HSEsol predicts that Sc4Au6LiCu (space group I4mm) has a unit cell volume of 415.2 Å³ and a number of formula units Z of 2.